Computed values

compound & symmetry & system & functional & remark & result & observed \\
\hline
melt-quenched amorphous (SiO$_2$)$_{0.836}$(Y$_2$O$_3$)$_{0.058}$(SrO)$_{0.106}$ & - & - & r²SCAN & a learned potential made the glass & ΔE$_{form}$ -3.055 eV per atom & - \\
C$_8$H$_{16}$MnN$_8$O$_6$ & P2$_1$/c & - & r2SCAN+rVV10 & - & mean combined spin moment of each Mn atom and the polarization it induces 5 Bohr magnetons & - \\
BaN$_4$NiPu$_2$ & Cmcm & - & r²SCAN & - & net magnetic moment μ 0.75 μ_B/atom & - \\
H$_2$Rh$_2$Zn & I4/mmm & - & r2SCAN, with independent particles & - & k$_{film}$(193 nm) 1.30; Re(ñ) of the film at 193 nm 2.20; film thickness required to reach an optical density of 3 at 193 nm 81 nm & - \\
As$_{12}$Fe$_4$Y & Im$\bar{3}$ & - & r²SCAN & - & highest zero-field quadrupole resonance frequency of the As nuclei 59.2 MHz & - \\
AsBa$_4$O & Cm & - & r2SCAN+rVV10 & - & net magnetic moment μ 0.00 μ_B/atom & - \\
Ca$_2$InO$_8$Rh$_3$ & R3m & - & r²SCAN & - & energy above the convex hull 114 meV/atom; cohesion energy 4.96 eV per atom; density 5.88 g/cm^3 & - \\
melt-quenched amorphous Ge$_{16}$Sb$_{20}$Se$_{64}$ (at.%) & - & - & r2SCAN+rVV10 & a learned potential made the glass & density 4.679 g/cm^3; modulus of elasticity 17.1 GPa; mean coordination number 2.56; mean bond length ⟨d⟩ 2.506 Å; per-atom formation energy -0.197 eV per atom & - \\
C$_3$H$_5$LiO$_4$ & P2$_1$/c & - & HSE06 & - & calculated E$_g$ 6.85 eV & - \\
Rb2Pb2USe6 & C2/m & - & r2SCAN+rVV10 & - & density of states effective mass for electrons 30 mₑ; effective conduction band density of states (300 K) 4.2e+21 cm⁻³; energy difference between the first and second conduction bands 0.22 eV; hole effective mass 1.1 mₑ; hole DOS mass m$_{dh}$ 2.3 mₑ; N$_V$ (300 K) 8.5e+19 cm⁻³ & - \\
tetragonal Rb$_2$CaH$_4$ (001) on top of orthorhombic antiperovskite Sr$_3$SiO (010) & - & - & r2SCAN+rVV10 with HSE06 band edges & - & valence band offset ΔE$_v$ (positive if lower in Sr$_3$SiO) -3.57 eV; conduction band offset ΔE$_c$ (positive if lower in Sr$_3$SiO) 0.177 eV & - \\
C$_{13}$H$_{10}$I$_2$N$_2$O & C2/c & - & r2SCAN+rVV10 & - & hole effective mass along a direction 11° from [101] 1.4 mₑ; effective mass of holes in the b direction 13 mₑ; valence-band hole effective mass at an angle of 27° to c 20 mₑ & - \\
Ca$_8$Cu$_3$In$_4$N$_5$ & Immm & - & r²SCAN & - & modulus of elasticity in shear 37.4 GPa; modulus of elasticity 94.2 GPa; Poisson's ratio (μ) 0.26; density 4.43 g/cm^3; bulk modulus B 64.6 GPa; universal anisotropy index A^U 0.24 & - \\
KSe$_4$Tl$_2$V & I$\bar{4}$2m & - & r2SCAN+rVV10 & - & ΔE$_f$ -0.83 eV per atom & - \\
gamma′-trinickel aluminide & Pm$\bar{3}$m & +2.4% (110) biaxial strain & r²SCAN & - & density 7.433 g/cm^3; mean nearest-neighbour (NN) spacing 2.461 Å; shortest center-to-vertex distance in the Ni coordination polyhedron 2.461 Å; longest Ni–neighbour distance in the first coordination sphere 2.553 Å; out-of-plane strain ε$_⊥$ for the (110) orientation -1.316 % & unstrained Ni3Al (L12, Pm-3m): density = 7.4 g/cm³ \\
C$_6$Cs$_2$LiMnN$_6$ & Fm$\bar{3}$m & - & r²SCAN & - & net magnetic moment μ 0.00 μ_B/atom & - \\